Computed values

Compound; Symmetry; Theory; Result
orthorhombic Au₃Pd₂; Cmcm, orthorhombic; r2SCAN; worst-axis ρ_0λ 16.7 ×10⁻¹⁶ Ω m²
Sr2Al2Si; C2/m; r2SCAN; worst-axis ρ_0λ 203 ×10⁻¹⁶ Ω m²
monoclinic Al₂Pd₄La₃; C2/m, monoclinic; r2SCAN; worst-axis ρ_0λ 27.1 ×10⁻¹⁶ Ω m²
tetragonal Y₅CSe₄; I4/m, tetragonal; r2SCAN; worst-axis ρ_0λ 18.0 ×10⁻¹⁶ Ω m²
Ba11Sb10; Immm; r²SCAN+rVV10; worst-axis ρ_0λ 954 ×10⁻¹⁶ Ω m²
rhombohedral Pt₂PaLi₂; R-3m, rhombohedral; r2SCAN; worst-axis ρ_0λ 15.9 ×10⁻¹⁶ Ω m²
monoclinic SnIn₄Co₂Zr₄; P2/m, monoclinic; r2SCAN; worst-axis ρ_0λ 72.8 ×10⁻¹⁶ Ω m²
tetragonal Fe₂Ti₃Zr; P4/mmm, tetragonal; r2SCAN; "worst-axis ρ_0λ 23.8 ×10⁻¹⁶ Ω m²; transport spin polarization P_t 31 %"
PuMnRuSi2; I-4m2; r2SCAN; worst-axis ρ_0λ 65.8 ×10⁻¹⁶ Ω m²
cementite (Fe₃C); -; r2SCAN; "worst-axis ρ_0λ 15.7 ×10⁻¹⁶ Ω m²; transport spin polarization P_t 58 %"
V3Sb4; C2/m; r2SCAN; worst-axis ρ_0λ 148 ×10⁻¹⁶ Ω m²
orthorhombic Mo₃Nb₂Ti₃; Immm, orthorhombic; r2SCAN; worst-axis ρ_0λ 8.63 ×10⁻¹⁶ Ω m²
trigonal InPt₃Mg₂; P-3m1, trigonal; r2SCAN; worst-axis ρ_0λ 9.77 ×10⁻¹⁶ Ω m²
hexagonal AlIrTh; P-62m, hexagonal; r2SCAN; worst-axis ρ_0λ 28.8 ×10⁻¹⁶ Ω m²
Ba3In4Bi2; C2/m; r²SCAN+rVV10; worst-axis ρ_0λ 198 ×10⁻¹⁶ Ω m²
orthorhombic In₅Cu₃Y₂; Ibam, orthorhombic; r2SCAN; worst-axis ρ_0λ 20.3 ×10⁻¹⁶ Ω m²